Calculated properties

compound  space group  theory  result
CaMgZn2Al  I-4m2  PET-MAD-S 1.6 (machine-learned potential)  conventional cell volume 204.7 Å³; number of atoms in the cell 10
tetragonal SiS2  No. 136  SevenNet-0 (machine-learned potential)  conventional cell volume 108.6 Å³; number of atoms in the cell 6; volume per atom 18.11 Å³
monoclinic Bi4As2Se3S  No. 8  SevenNet-l3i5 (machine-learned potential)  conventional cell volume 584.3 Å³; number of formula units Z 2
hexagonal Ir3CrB  No. 194  r2SCAN meta-GGA  conventional cell volume 128.5 Å³; number of atoms in the cell 10; volume per atom 12.85 Å³
monoclinic TiZrBr8  No. 3  HSE06+D3  conventional cell volume 330.4 Å³; number of formula units Z 1
orthorhombic SnCuAg2Te4  No. 42  r2SCAN meta-GGA  conventional cell volume (Z = 4) 987.0 Å³
tetragonal BiDyNdO4Br  No. 99  HSE06 hybrid DFT  conventional cell volume 144.7 Å³; number of atoms in the cell 8
Nb2TiTaO8  Cm  r2SCAN meta-GGA  conventional cell volume 313.7 Å³; number of formula units Z 2
monoclinic RuLi3O4  No. 13  r2SCAN+rVV10  conventional cell volume (16 atoms) 140.0 Å³
rhombohedral Co7Y3B2  No. 166  r2SCAN meta-GGA  conventional cell volume (hexagonal axes, Z = 3) 475.9 Å³
monoclinic CdRu3W3  No. 8  r2SCAN meta-GGA  conventional cell volume (154 atoms) 2413 Å³
anatase TiO2  -  SCAN+rVV10  conventional cell volume (12 atoms) 136.1 Å³; volume per atom 11.34 Å³